Computed values

With r2SCAN meta-GGA, we obtain for ScZr5Al3 (P63/mcm, No. 193) a net magnetic moment of 0.1 μB per atom. Calculations on zinc-blende GaAs (F-43m, No. 216) with HSE06+D3 yield a net magnetic moment of 0.0 μB per atom. Calculations on Y7Ga2Te2 (Imm2, No. 44) with r2SCAN meta-GGA yield a net magnetic moment of 0.0 μB per atom. Calculations on MgFe3O5 (Cmcm, No. 63) with r2SCAN+U yield a net magnetic moment of 0.0 μB per atom.